DFT results

crystal  space group  functional  bulk modulus [GPa]  experimental value
Zn5Au2Ni  I4/mmm  DFT-r2SCAN  130  -
Al3CuSe  P-3m1  DFT-r2SCAN  40  -
Ti2GeSiO8  I-4  SevenNet-0 (machine-learned potential)  199  -
AuLaGe  P63mc  r2SCAN+rVV10  90  -
AlAs  -  rVV10  65  bulk modulus = 77 GPa (zincblende)
Sn2InAuZn2Te8  P-4  DFT-r2SCAN  28  -
GaTi6Ge  P-6m2  DFT-r2SCAN  131  -
Ca4In3Ge4  C2/m  DFT-r2SCAN  49  -